Simulation summary

| crystal | symmetry | functional | result |
|---|---|---|---|
| monoclinic magnesium metavanadate (MgV2O6) | C2/m | r2SCAN | elastic stiffness C44 58.5 GPa; elastic stiffness C55 31.1 GPa; elastic stiffness C66 27.9 GPa; elastic stiffness C15 -23.5 GPa; elastic stiffness C25 26.9 GPa; elastic stiffness C35 -27.4 GPa |
| rock salt scandium antimonide | Fm-3m | r2SCAN+rVV10 | elastic stiffness C11 168 GPa; elastic stiffness C12 25.0 GPa; elastic stiffness C44 29.1 GPa |
| CrSnSe3 | R-3 | r2SCAN | elastic stiffness C11 103 GPa; elastic stiffness C12 48.7 GPa; elastic stiffness C13 45.7 GPa; elastic stiffness C33 89.0 GPa; elastic stiffness C44 27.8 GPa; elastic stiffness C14 -3.0 GPa |
| orthorhombic Nb4Mo3Fe | Pmmm | r2SCAN | elastic stiffness C11 352 GPa; elastic stiffness C12 127 GPa; elastic stiffness C13 129 GPa; elastic stiffness C22 312 GPa; elastic stiffness C23 176 GPa; elastic stiffness C33 305 GPa |